Computed values

Task: estimate the r²SCAN result for AuTm₂ in Pnma, No. 62.
Answer: imaginary part of the interband dielectric function at 0.5 eV 44, imaginary part of the interband dielectric function at 0.75 eV 29, imaginary part of the interband dielectric function at 1 eV 23, imaginary part of the interband dielectric function at 1.25 eV 26, imaginary part of the interband dielectric function at 1.5 eV 20 and imaginary part of the interband dielectric function at 2 eV 19

Task: estimate the r²SCAN result for Rh₂HfMg in Fm3̄m, No. 225.
Answer: imaginary part of the interband dielectric function at 0.5 eV 84, imaginary part of the interband dielectric function at 0.75 eV 69, imaginary part of the interband dielectric function at 1 eV 56, imaginary part of the interband dielectric function at 1.25 eV 39, imaginary part of the interband dielectric function at 1.5 eV 23 and imaginary part of the interband dielectric function at 2 eV 7.8

Task: estimate the r²SCAN result for Ca2Zn4Ge3Si in P-4m2.
Answer: imaginary part of the interband dielectric function at 0.5 eV 33, imaginary part of the interband dielectric function at 0.75 eV 19, imaginary part of the interband dielectric function at 1 eV 12, imaginary part of the interband dielectric function at 1.25 eV 8.0, imaginary part of the interband dielectric function at 1.5 eV 7.5 and imaginary part of the interband dielectric function at 2 eV 19

Q: What does r²SCAN give for Sr2Pd3AsP2 in Immm?
A: The imaginary part of the interband dielectric function at 3 eV is 8.0 and the imaginary part of the interband dielectric function at 5 eV is 6.3.

Q: What does r²SCAN give for PtCo₅ in Cmmm, No. 65?
A: The imaginary part of the interband dielectric function at 3 eV is 15 and the imaginary part of the interband dielectric function at 5 eV is 5.4.

Q: What does r²SCAN give for Pd₈Si₂Bi in C2/m, No. 12?
A: The imaginary part of the interband dielectric function at 3 eV is 11 and the imaginary part of the interband dielectric function at 5 eV is 6.0.

Task: estimate the r²SCAN result for AgP₂ in C2/m, No. 12.
Answer: imaginary part of the interband dielectric function at 0.5 eV 0.00, imaginary part of the interband dielectric function at 0.75 eV 0.00, imaginary part of the interband dielectric function at 1 eV 0.37, imaginary part of the interband dielectric function at 1.25 eV 2.3, imaginary part of the interband dielectric function at 1.5 eV 7.6 and imaginary part of the interband dielectric function at 2 eV 16

Q: What does r²SCAN give for Ga₃ZnCu in P1̄, No. 2?
A: The imaginary part of the interband dielectric function at 0.5 eV is 35, the imaginary part of the interband dielectric function at 0.75 eV is 16, the imaginary part of the interband dielectric function at 1 eV is 11, the imaginary part of the interband dielectric function at 1.25 eV is 11, the imaginary part of the interband dielectric function at 1.5 eV is 10 and the imaginary part of the interband dielectric function at 2 eV is 15.

Task: estimate the r²SCAN result for RhSbSe in Pmn2₁, No. 31.
Answer: imaginary part of the interband dielectric function at 3 eV 21 and imaginary part of the interband dielectric function at 5 eV 11

Q: What does r²SCAN give for Pt₃Sr₂Si₅ in Ibam, No. 72?
A: The imaginary part of the interband dielectric function at 3 eV is 11 and the imaginary part of the interband dielectric function at 5 eV is 8.2.

Q: What does r²SCAN give for InRh₄Zr₃ in Pmma, No. 51?
A: The imaginary part of the interband dielectric function at 3 eV is 19 and the imaginary part of the interband dielectric function at 5 eV is 14.

Q: What does r²SCAN give for MnRuGe in P-62m?
A: The imaginary part of the interband dielectric function at 0.5 eV is 15, the imaginary part of the interband dielectric function at 0.75 eV is 14, the imaginary part of the interband dielectric function at 1 eV is 13, the imaginary part of the interband dielectric function at 1.25 eV is 17, the imaginary part of the interband dielectric function at 1.5 eV is 19 and the imaginary part of the interband dielectric function at 2 eV is 21.

Task: estimate the r²SCAN result for Ga₆Au₃La₂ in P6̄2m, No. 189.
Answer: imaginary part of the interband dielectric function at 0.5 eV 68, imaginary part of the interband dielectric function at 0.75 eV 50, imaginary part of the interband dielectric function at 1 eV 35, imaginary part of the interband dielectric function at 1.25 eV 27, imaginary part of the interband dielectric function at 1.5 eV 26 and imaginary part of the interband dielectric function at 2 eV 22

Task: estimate the r²SCAN result for GaAgCa₃ in Cmcm, No. 63.
Answer: imaginary part of the interband dielectric function at 0.5 eV 78, imaginary part of the interband dielectric function at 0.75 eV 37, imaginary part of the interband dielectric function at 1 eV 24, imaginary part of the interband dielectric function at 1.25 eV 19, imaginary part of the interband dielectric function at 1.5 eV 13 and imaginary part of the interband dielectric function at 2 eV 6.0

Task: estimate the r²SCAN result for UIrPt4 in F-43m.
Answer: imaginary part of the interband dielectric function at 0.5 eV 94, imaginary part of the interband dielectric function at 0.75 eV 79, imaginary part of the interband dielectric function at 1 eV 78, imaginary part of the interband dielectric function at 1.25 eV 58, imaginary part of the interband dielectric function at 1.5 eV 43 and imaginary part of the interband dielectric function at 2 eV 32

Task: estimate the r²SCAN result for Sc₃S₂ in R3̄c, No. 167.
Answer: imaginary part of the interband dielectric function at 3 eV 7.7 and imaginary part of the interband dielectric function at 5 eV 4.2